Calculated properties

| Compound | Symmetry | Functional | Electron complexity factor (HSE06) | Conduction-band DOS effective mass from HSE06 [m_0] | Minimum eigenvalue of the electron effective mass tensor at the HSE06 level [m_0] | HSE06 conduction-band effective mass in the heavy-mass direction [m_0] | Minimum same-k energy spacing from the lowest conduction band to the next near the conduction band minimum in HSE06 [eV] | Assured electron Fermi-surface complexity factor Nv*K* at the HSE06 level |
|---|---|---|---|---|---|---|---|---|
| SrZn2P2 | P-3m1 | a calculation of masses (PBEsol's bands fitted to HSE06's, without spin-orbit coupling) | 6.9 | 1.23 | 0.24 | 1.60 | 1.84 | 6.9 |
| tetragonal SiS₂ | I4̄2d | a calculation of masses (PBEsol's bands fitted to HSE06's, without spin-orbit coupling) | 1.0 | 0.48 | 0.37 | 0.57 | 1.26 | 1.0 |